We ran r²SCAN+rVV10 on a vertical ZnPS3/PtSSe heterostructure of monolayers and found that its interlayer adhesion energy is 14.10 meV Å⁻², its vdW gap width is 3.508 Å and its interfacial dipole is -0.086 eV.
When tetragonal Al4Fe5 (space group I4/mmm) is calculated with r²SCAN+DMFT at 600 K with a fixed double counting, the relative DMFT spectral weight of the magnetic ions at the poorer gap edge (taken as 0 for no gap or a gap set by a wide band) is 0.00 %.